Al₉Ni₃Sr₂ (No. 15)
functional: DFT (r2SCAN)
average partial charge on strontium by Bader partitioning: 1.14 e
average partial charge on aluminum by Bader partitioning: 0.58 e

Ti₂NaCl₆ (No. 12)
functional: r2SCAN+U
Ti magnetic moment: 1.20 Bohr magnetons

(111) B2 FeV surface, a half-occupied layer of V termination above Fe
functional: DFT (r2SCAN)
work function Φ: 3.91 eV

In₂SrS₄ (No. 70), Ni substituting for In (NiIn), Wyck. 32h, x/a = 0.09, y/b = 0, z/c = 0.95
functional: r2SCAN+rVV10 with HSE06 band edges
remark: further charges may be stable
number of unpaired electrons (q = 0): 3
number of unpaired electrons (q = -1): 2

Li₂SiF₆ (No. 162), lattice fixed to that of Li₂TiF₆
functional: DFT (r2SCAN)
one-third of the trace of the high-frequency dielectric tensor: 1.940
n_avg (long-wavelength limit, mean over directions): 1.393
extraordinary minus ordinary refractive index: 0.005

SrPdBi (I41md)
functional: r2SCAN+rVV10
unscreened plasma energy of the conduction electrons: 3.50 eV
lowest principal unscreened plasma frequency: 3.16 eV
lowest plasmon excitation energy: 10.81 eV
LSPR quality factor −ε′/ε″ (λ = 633 nm): 0.21
solar absorptance of an opaque sample: 54 %

MgCd7O8 (P3m1), Al on Mg's site
functional: r2SCAN with HSE06 band edges
remark: Its formation energy is below zero at every Fermi level, so either the crystal takes up this defect in bulk, or a competing phase that would limit it isn't listed
(0/1+) level relative to the valence band maximum: 1.44 eV
(0/1+) level's depth below the conduction band minimum: 0.02 eV

KVO₂(SeO₄)·3H₂O (No. 4)
functional: DFT (r2SCAN)
K-site Vzz: -1.40 ×10²¹ V/m²
K quadrupolar asymmetry parameter ηQ: 0.77
size of the K NMR quadrupolar coupling CQ: 2.04 MHz
max. NQR freq. (K): 1.12 MHz
V-site Vzz: -7.10 ×10²¹ V/m²
V quadrupolar asymmetry parameter ηQ: 0.85

KHgF (P4/nmm)
functional: SCAN
mean atomic volume: 23.9 Å³/atom

InCl₃ (No. 71), pressure: 2 GPa
functional: MACE-MPA-0+D3(BJ) (machine-learned potential)
mean atomic volume: 24.1 Å³/atom

MoVSrO₆ (No. 1)
functional: r2SCAN+U
specific heat at constant volume at 298 K: 0.510 J g⁻¹ K⁻¹

In₄HgBr₄ (No. 12)
functional: hybrid DFT (HSE06)
computed smallest direct gap: 1.61 eV
computed band gap with SOC: 1.53 eV
computed min. direct gap (incl. SOC): 1.57 eV

Fe₄CsTe₄ (No. 65)
functional: DFT (r2SCAN)
bulk modulus K: 18 GPa

ScCoF6 (R-3), on the lattice of TlCoF6
functional: DFT-PBEsol
spin polarization P close to the Fermi level: -100 %
largest local magnetic moment (spin contribution): 3.124 Bohr magnetons

Pd₂AcLaP₂ (No. 164)
functional: DFT (r2SCAN)
computed band gap with SOC: 0.00 eV

tetragonal Cu₂S, neutral Cu vacancy defect (VCu), under copper-rich conditions
functional: DFT (r2SCAN)
defect formation enthalpy ΔHf: 0.21 eV